C13H9AuCl3N (space group P-1) was studied in HSE06, where its calculated bandgap equals 2.07 eV.
rhombohedral RbBiSTe (space group R3m) (on the lattice of CsBiSTe) was studied in HSE06, where its calculated bandgap equals 1.99 eV.
tetragonal C5H4CuO4 (space group P4_12_12) was studied in HSE06, where its calculated bandgap equals 4.12 eV.
tetragonal LiAlO2 (lithium aluminum oxide) (space group I4_1/amd) was studied in HSE06, where its calculated bandgap equals 8.10 eV.
Within LDA, hexagonal CaCdOS (space group P6_3mc) is found to have a calculated bandgap of 1.56 eV.
As measured, unstrained Si3N4 (amorphous) has a band gap of 5.0 eV (298 K). beta-silicon nitride (+1.5% biaxial strain in the (0001) plane) was studied in TPSSh, where its calculated bandgap equals 5.35 eV.
orthorhombic RbURuO6 (space group Imma) was studied in r2SCAN, where its calculated bandgap equals 0.85 eV.
orthorhombic WO2F2 (tungsten difluoride dioxide) (space group Cmcm) was studied in r2SCANh, where its calculated bandgap equals 3.74 eV.